DFT results

According to LDA, IrPdBaSi$_2$ in I$\bar{4}$m2 has a conventional cell volume (Z = 2) of 196.1 Å³ and a volume per atom of 19.61 Å³.
According to r2SCAN, SnGe5 in Cm (remark: doubtful: the cell may not be fully relaxed) has a conventional cell volume of 594.8 Å³, a number of formula units Z of 4 and a volume per atom of 24.78 Å³.
According to r2SCAN, PdS$_2$ in Pnnm has a conventional cell volume (6 atoms) of 106.7 Å³.
At the r2SCAN level, ScPtAgO$_4$ in Imma shows a conventional cell volume of 363.2 Å³, a number of formula units Z of 4 and a volume per atom of 12.97 Å³.
According to LDA, RhIrGa2 in P4/mmm has a conventional cell volume of 53.16 Å³, a number of atoms in the cell of 4 and a volume per atom of 13.29 Å³.
According to PET-OMat-S (machine-learned potential), Ga$_2$PSb in I$\bar{4}$2d has a conventional cell volume of 399.7 Å³ and a number of formula units Z of 4.
At the PET-MAD-S 1.6 (machine-learned potential) level, ZnCdTe$_2$ in I$\bar{4}$2d shows a conventional cell volume of 506.8 Å³, a number of formula units Z of 4 and a volume per atom of 31.68 Å³.
According to r²SCAN+rVV10, Pt$_3$GeBi$_5$ in P31m has a conventional cell volume of 222.3 Å³, a number of atoms in the cell of 9 and a volume per atom of 24.70 Å³.
At the r²SCAN+rVV10 level, InRb$_2$CsSb$_2$ in Ibam shows a conventional cell volume (24 atoms) of 1064 Å³.
At the HISS level, Ir2Pt7 in P-31m shows a conventional cell volume (9 atoms) of 132.5 Å³.
According to CHGNet 0.3.0 (machine-learned potential), antiperovskite SnCa$_3$O in Pm$\bar{3}$m has a conventional cell volume of 115.0 Å³, a number of atoms in the cell of 5 and a volume per atom of 23.00 Å³.
At the PET-OMAD-S (machine-learned potential) level, Ca6SnO8 in Fm-3m shows a conventional cell volume of 850.5 Å³ and a number of atoms in the cell of 60.
According to SevenNet-l3i5 (machine-learned potential), AlBa$_2$O$_4$ in I4/mmm has a conventional cell volume of 213.7 Å³ and a number of formula units Z of 2.
At the rev-vdW-DF2 level, PbSi5C5Sn in P3m1 shows a conventional cell volume (12 atoms) of 164.5 Å³.
According to PBEsol, ZrSi5C6 in R3 has a conventional cell volume (hexagonal axes, Z = 3) of 400.3 Å³.
According to MACE-MPA-0 (machine-learned potential), MoCrN$_2$ in Cm has a conventional cell volume of 294.2 Å³ and a number of atoms in the cell of 32.